First-principles data

Compound, Symmetry, System, Functional, Remark, Result, experiment
MgCuZn, I4mm, -, PET-OMAD-S (machine-learned potential), -, Hill-averaged shear modulus G_H 35.44 GPa; Young's modulus (Voigt–Reuss–Hill average) 91.75 GPa; second-order elastic constant C11 93.00 GPa; second-order elastic constant C12 74.64 GPa; second-order elastic constant C13 61.32 GPa; second-order elastic constant C33 91.05 GPa, -
BaNb7O9, P4/mmm, dilute Co solute, DFT (r2SCAN), it replaces Nb, enthalpy of dissolution per solute atom at saturation 1.87 eV; volume difference relative to the pure host -4.1 Å³ per solute atom; magnetic moment m of the solute 1.9 μ_B, -
TbMnO3, Pnma, -, r2SCAN+U, -, compression modulus 174 GPa, "bulk modulus 188 GPa (orthorhombic distorted perovskite, powder, 298 K, Birch-Murnaghan fit, synchrotron high-pressure XRD)"
berlinite (aluminium orthophosphate), -, "O self-interstitial (Oᵢ), in the growth that favours it most", r2SCAN with HSE06 band edges, -, midgap formation energy 3.52 eV, -